DFT results

| compound | space group | functional | result |
|---|---|---|---|
| HfTiSi4 | Amm2, No. 38 | DFT-PBE | unit cell volume 184.6 Å³; number of formula units Z 2 |
| CsPrSiO4 | P21/m | DFT-r2SCAN | volume of the unit cell 256.8 Å³; number of formula units Z 2; volume per atom 18.34 Å³ |
| CsRbK2BeAs2 | R3m | DFT-PBEsol | unit cell volume (hexagonal axes) 770.4 Å³; number of formula units Z 3 |
| ε-niobium nitride | - | DFT-r2SCAN | unit-cell volume 86.61 Å³; number of atoms in the cell 8 |
| HfTaNiSi2 | C2/m, No. 12 | DFT-PBEsol | unit cell volume 290.3 Å³; number of formula units Z 4 |
| TiNb2CN2 | P-3m1, No. 164 | AM05 | cell volume 62.07 Å³; number of atoms in the cell 6 |
| WHfTi2O8 | P2, No. 3 | DFT-PBEsol | unit cell volume (12 atoms) 147.8 Å³ |
| Ra2PCl | R-3m, No. 166 | r2SCAN+rVV10 | unit cell volume (hexagonal axes) 457.0 Å³; number of formula units Z 3 |